Calculated properties

MgO2Zn in R-3m by PBEsol → unit cell volume (hexagonal axes) 114.5 Å³, number of formula units Z 3
O8Pt4Rb in R-3m by r²SCAN → unit cell volume (hexagonal axes) 681.7 Å³, number of formula units Z 3
BaSr3O4 in Pm-3m by r²SCAN → cell volume 146.5 Å³, number of atoms in the cell 8
cubic NiO4Rh2 by r²SCAN+U → volume of the conventional unit cell (Z = 8) 618.2 Å³, volume per atom 11.04 Å³